First-principles data

With HSE06, we obtain for the (100) surface of Ba₂Si₅N₈ in Pmn2₁, orthorhombic (top layer half a layer of Si₂N₄, then Ba₂Si₃N₄, from the bulk band edges) a valence band maximum below the vacuum level of 5.73 eV.
With r2SCAN+rVV10 with HSE06 band edges, we obtain for an As atom occupying a S lattice site (AsS) in Nb₂S₉ in P-1, triclinic (on the 2i (0.01, 0.58, 0.79) site) a number of unpaired electrons in the 0 charge state of 1 and a number of unpaired electrons in the -1 charge state of 0.00.
Calculations on Mg₂Pd₃ in C2/m, monoclinic with r2SCAN yield an intraband plasma frequency of 5.11 eV, a √⟨v_F²⟩ of 7.95 ×10⁵ m/s, a product of resistivity and mean free path of 15.8 ×10⁻¹⁶ Ω m², a ħω_p,min of 4.74 eV, a maximum plasma energy ħω_p of 5.61 eV and a resistivity–mean free path product along the best axis of 13.1 ×10⁻¹⁶ Ω m².
With r2SCAN, we obtain for Pd(001) contact on GaAs(001) with As replaced by Te at the interface (1.56 × 10¹⁴ atoms per square centimeter) (remark: a lone dopant may differ; an idealized interface; this method failed its lab check on Si and Ge) an n-SBH shift relative to the undoped interface of -0.11 eV.
With r2SCAN, we obtain for WP2 in C2/m (+1.5% biaxial strain in the (100) plane) a lowest zone-centre optic mode frequency (negative when imaginary) of 131.7 cm-1.
With r2SCAN, we obtain for Ca3Mg2Al9 in Immm (remark: metallic, and in good metals electrons carry most of the heat) a ratio of bulk modulus to shear modulus of 1.70, a vl of 6.60 km/s, a sound velocity vT (shear mode) of 3.79 km/s, a mean acoustic wave velocity of 4.21 km/s, a ΘD of 453 K and a κph,min of 1.0 W/m-K.
With diffusion Monte Carlo on cohesion (with LDA's fixed nodes), we obtain for Rb₂AsS₃ in C2/m, monoclinic an E_coh (DMC) of 3.174 eV/atom.
Calculations on Ca₂NiTe₄O₁₀Cl₂ in P-1, triclinic with r2SCAN+U yield a compression modulus of 50 GPa.